tetragonal Na₂BaSnO₄ in I-42m, tetragonal | MACE-MPA-0+D3(BJ) (machine-learned potential) | polycrystalline shear modulus in the Voigt-Reuss-Hill approximation 23.05 GPa | VRH-averaged elastic modulus E 61.40 GPa | elastic stiffness c11 133.8 GPa | elastic stiffness c12 39.28 GPa | elastic stiffness c13 43.51 GPa | elastic stiffness c33 62.99 GPa
trigonal PbDyAgCl₆ in P-31c, trigonal | r2SCAN+rVV10 (remark: 4f levels left out) | calculated direct gap Eg^dir 3.64 eV